Calculated properties

According to hybrid DFT (HSE06), rhombohedral ordered Sn₁.₅Si₁.₅C₄ (R3m, #160) (at 6 GPa) has a mean density of states in a window of roughly ±0.4 eV centred on EF of 0.020 states/eV per atom.

At the DFT (r2SCAN) level, CaRhPt (Imma) shows an electric field gradient Vzz at Ca of -0.22 ×10²¹ V/m², a Ca-site field-gradient asymmetry parameter of 0.01, a modulus of the calcium nuclear quadrupole coupling e²Qq/h of 0.219 MHz, a Ca NQR frequency ν_NQR (highest line) of 0.047 MHz, an electric field gradient Vzz at Rh of -4.86 ×10²¹ V/m² and a Rh-site field-gradient asymmetry parameter of 0.26.

At the hybrid DFT (HSE06) level, the (120) surface of Zn2InTaN4 (Pmn21) (ending in ZnN over In, N and ZnN, from the bulk band edges) shows a surface electron affinity χ of 3.05 eV.

At the r2SCAN+U level, RbVO(PO4) (P212121) (at 300 K) shows a wavenumber below which vibrational modes carry 50% of the heat current of 41 cm-1 and a wavenumber below which vibrational modes carry 90% of the heat current of 302 cm-1.

According to DFT (r2SCAN), tetragonal Ba₄O₁₀Pu₃ (I4/mmm, #139) has an E_above_hull of 34 meV atom⁻¹, an atomisation energy per atom of 5.96 eV atom⁻¹, a theoretical density of 8.00 g cm⁻³ and a SOC-corrected formation energy of -3.252 eV atom⁻¹.

According to r2SCAN+U, a neutral O-site vacancy (VO) in monoclinic Ca₂IrNiO₆ (P2₁/c, #14) (O-rich) has an energy of formation of 3.39 eV.

At the r2SCAN with HSE06 band edges level, HfZn₂ deposited on Si(100) (remark: this method failed its lab check) shows a barrier height ΦBn of 0.25 eV and a barrier height ΦBp of 0.87 eV.

At the mBEEF level, tetragonal Be₄CsP₃ (P4/mmm, #123) shows a hole effective mass mh* harmonically averaged over directions of 0.358 m₀.

According to r2SCAN+rVV10, R-3 CaSnO3(01-12) on I-42d CuGaS2(101) has a work of interfacial separation of 0.998 J/m², a shortest film–substrate distance of 1.86 Å and a dipole potential step across the interface of -1.94 eV.

At the DFT (r2SCAN) level, tetragonal monostrontium ruthenate (I4/mcm, #140) shows a lattice parameter along the a axis of 5.521 Å and a lattice parameter c of 7.961 Å.

At the DFT-PBEsol level, orthorhombic Cu₃O₅Sr₂ (Cmmm, #65) shows an atomic volume of 12.9 Å3/atom.

At the GW (G0W0 from r2SCAN) level, monoclinic AlGaInSb₃ (Cm, #8) (+1.5% uniaxial strain along [001]) shows a calculated Eg^dir of 1.068 eV.

According to DFT (LDA), a (010)-oriented surface of orthorhombic RuSiY (Pnma, #62) (8.6 Å film) (remark: doubtful: it includes the strain energy of another functional's geometry) has a surface energy σ of 1.92 J/m².

According to DFT (r2SCAN), tetragonal Ba₂BiGe₃Pt₄ (P4̄m2, #115) has a DOS(EF) (with SOC) of 0.47 per eV per atom.

At the r2SCAN+U level, La2NiMnO6 (P21/c) (at 600 K) shows a cubic anharmonicity of the forces at classical thermal amplitudes as a percentage of the harmonic term of 20, a four-phonon share of heat-carrying phonon scattering in per cent of 15 and a tunnelling contribution as a percentage of thermal conductivity of 28.

According to DFT (r2SCAN), a (111)-oriented surface of tetragonal Hf₆O₁₆SnZr (P4̄2m, #111) has a surface energy σ of 1.11 J/m².

According to DFT (r2SCAN), Heusler GeMnRu₂ has a F_vib including zero-point energy at 50 K of 36 meV atom⁻¹, a F_vib including zero-point energy at 100 K of 34 meV atom⁻¹, a F_vib including zero-point energy at 200 K of 19 meV atom⁻¹, a F_vib including zero-point energy at 298 K of -6 meV atom⁻¹, a F_vib including zero-point energy at 600 K of -125 meV atom⁻¹ and a F_vib including zero-point energy at 1000 K of -342 meV atom⁻¹.

At the BEEF-vdW level, hexagonal MoS₂SnTe₂ (P6̄m2, #187) shows a formation energy from the elements of -0.20 eV atom⁻¹.

At the mTASK level, rhombohedral Br₆PdSr (R3̄, #148) (+2% uniaxial strain along [1-100]) shows a calculated Eg^dir of 1.500 eV.

At the DFT-PBE level, orthorhombic ClO₃PbV (Pnma, #62) shows an atomic volume of 17.5 Å3/atom.

At the HISS level, the (110) surface of Pd2Cu (I4/mmm) (9.6 Å film) (remark: doubtful: it includes the strain energy of another functional's geometry) shows a surface energy σ of 1.55 J/m².

At the r2SCAN+rVV10 with HSE06 band edges level, In2Se3-oct/MoO₃ bilayer (remark: unreliable, as it has next to no gap; this method failed a lab check: barrier for holes) shows a valence band step from In₂Se₃-oct to MoO₃ of -2.539 eV.

At the r2SCAN with HSE06 band edges level, Hf₅Si₃ deposited on SiGe(100) shows a barrier height ΦBn of 0.59 eV and a barrier height ΦBp of 0.45 eV.

According to DFT (r2SCAN), orthorhombic PdY (Cmcm, #63) has an Y root mean square displacement (1D RMSD) at 298 K of 0.093 Å and a Pd root mean square displacement (1D RMSD) at 298 K of 0.105 Å.